| Compound | Space group | Functional | Result |
|---|---|---|---|
| rhombohedral CsClF6 | R-3 | PBEsol | volume of the conventional unit cell (hexagonal axes, 24 atoms) 413.8 Å³ |
| BaCaIn2N2 | Imma | WC | volume of the conventional unit cell 501.2 Å³; number of formula units Z 4; volume per atom 20.88 Å³ |
| tetragonal KAuTe2 | P4/mbm | r²SCAN | volume of the conventional unit cell (8 atoms) 272.9 Å³ |
| Ba2Au | P-3m1 | r2SCAN+SOC | volume of the conventional unit cell 151.5 Å³; number of formula units Z 1 |